Calculated properties

We ran r2SCAN meta-GGA on tetragonal BiCu$_2$Sc$_5$ (space group P4/mmm, No. 123) and found that its volume of the unit cell (Z = 1) is 164.6 Å³. We ran DFT (PBE) on monoclinic Ta$_2$SnNiO$_8$ (space group C2/m, No. 12) and found that its volume of the unit cell (24 atoms) is 339.3 Å³. When monoclinic PdNaO$_2$ (space group C2/m, No. 12) is calculated with r2SCAN meta-GGA, the volume of the unit cell is 91.60 Å³, the number of atoms in the cell is 8 and the volume per atom is 11.45 Å³. When A15 AuTa$_3$ (space group Pm$\bar{3}$n, No. 223) is calculated with PET-MAD-S 1.6 (machine-learned potential), the volume of the unit cell is 141.5 Å³, the number of atoms in the cell is 8 and the volume per atom is 17.69 Å³. When orthorhombic MoVTi$_2$Si$_4$ (space group Pmm2, No. 25) is calculated with PET-OMat-S (machine-learned potential), the volume of the unit cell (Z = 1) is 116.2 Å³ and the volume per atom is 14.53 Å³. We ran HSE06 hybrid DFT on orthorhombic GaNiSc (space group Imma, No. 74) and found that its volume of the unit cell (12 atoms) is 182.0 Å³ and its volume per atom is 15.17 Å³. When trigonal AgGeSbTe$_3$ (space group P3m1, No. 156) is calculated with r2SCAN+rVV10, the volume of the unit cell is 164.5 Å³, the number of formula units Z is 1 and the volume per atom is 27.41 Å³. When Fe2PCl (space group P4mm) is calculated with DFT-LDA (remark: doubtful), the volume of the unit cell is 60.45 Å³ and the number of formula units Z is 1. We ran r2SCAN+rVV10 on trigonal InCsGeCl$_6$ (space group P312, No. 149) and found that its volume of the unit cell (9 atoms) is 301.9 Å³ and its volume per atom is 33.54 Å³. When rhombohedral Ga$_3$Ge$_2$ (space group R$\bar{3}$m, No. 166) is calculated with r2SCAN meta-GGA, the volume of the unit cell (hexagonal axes) is 1325 Å³, the number of formula units Z is 12 and the volume per atom is 22.09 Å³. We ran SevenNet-l3i5 (machine-learned potential) on stannite Cu2CdSnSe4 (space group I-42m) and found that its volume of the unit cell is 406.0 Å³, its number of atoms in the cell is 16 and its volume per atom is 25.38 Å³. We ran DFT (PBEsol) on trigonal Zr$_4$Ge$_3$Sn (space group P3m1, No. 156) and found that its volume of the unit cell is 170.7 Å³ and its number of formula units Z is 1. When monoclinic Y$_2$ZnCu$_2$S$_5$ (space group Cm, No. 8) is calculated with MACE-MPA-0+D3(BJ) (machine-learned potential), the volume of the unit cell (20 atoms) is 414.6 Å³ and the volume per atom is 20.73 Å³. We ran MACE-MPA-0 (machine-learned potential) on monoclinic Ni$_2$Fe$_6$As$_3$P (space group Pm, No. 6) and found that its volume of the unit cell (12 atoms) is 146.7 Å³. When monoclinic NiGe$_2$O$_5$ (space group Cm, No. 8) is calculated with r2SCAN+U, the volume of the unit cell is 337.0 Å³ and the number of formula units Z is 4. We ran DFT-LDA on Ga3PAs2 (space group I-4m2) and found that its volume of the unit cell is 256.1 Å³, its number of formula units Z is 2 and its volume per atom is 21.34 Å³.